Task: estimate the r2SCAN+U+rVV10 result for C10H24CoN2O16S2 (P-1).
Answer: distance to the convex hull 120 meV atom⁻¹ and theoretical density 1.91 g/cm3

Task: estimate the r2SCAN+rVV10 result for C2H10Cl2N2O (P2_1/c).
Answer: distance to the convex hull 221 meV atom⁻¹, cohesive energy 3.63 eV per atom and theoretical density 1.60 g/cm3

Q: What does r2SCAN+rVV10 give for Pb3SnTe4 (Pmn2_1)?
A: The distance to the convex hull is 155 meV atom⁻¹, the cohesive energy is 3.13 eV per atom, the theoretical density is 6.55 g/cm3 and the formation energy per atom including spin-orbit coupling is -0.226 eV per atom.

Task: estimate the r2SCAN+U result for MnTiTeO6 (P-31c).
Answer: distance to the convex hull 30 meV atom⁻¹, theoretical density 5.15 g/cm3 and formation energy per atom including spin-orbit coupling -2.092 eV per atom